Simulation summary

With r²SCAN, we obtain for Zr3SnO8 [P-43m] a cell volume V (12 atoms) of 134.9 Å³. Calculations on HfMnNi2In [P42/mnm] with GGA-PBE yield a cell volume V (20 atoms) of 313.8 Å³. With MACE-MPA-0+D3(BJ) (machine-learned potential), we obtain for Ge2SnSiO8 [Pm] a cell volume V of 117.7 Å³ and a number of formula units Z of 1. With r²SCAN, we obtain for Hf2TaWC4 [P63/mmc] a cell volume V of 183.2 Å³ and a number of formula units Z of 2. With MACE-MPA-0 (machine-learned potential), we obtain for KLaZrBiO6 [F-43m] a cell volume V of 618.7 Å³, a number of formula units Z of 4 and a volume per atom of 15.47 Å³. With r²SCAN, we obtain for Nb4SiC3 MAX phase a cell volume V (16 atoms) of 201.3 Å³. Calculations on HfZr2PtSe8 [P2/m] with r2SCAN+D3(BJ) yield a cell volume V of 289.9 Å³ and a number of formula units Z of 1. With GGA-PBEsol, we obtain for NiIn3 [P42/mnm] a cell volume V (Z = 4) of 330.7 Å³ and a volume per atom of 20.67 Å³. With SevenNet-0 (machine-learned potential), we obtain for PZT 50/50 (Pb2ZrTiO6) [I4mm] a cell volume V of 284.7 Å³ and a number of atoms in the cell of 20. Calculations on Pb2SnTi3O9 [P4/mmm] with GGA-PBEsol yield a cell volume V (15 atoms) of 179.8 Å³. With rev-vdW-DF2, we obtain for AlBSb2 [C2/m] a cell volume V (32 atoms) of 723.8 Å³. Calculations on Ta2OF4 [Im-3m] with r²SCAN yield a cell volume V (42 atoms) of 522.9 Å³.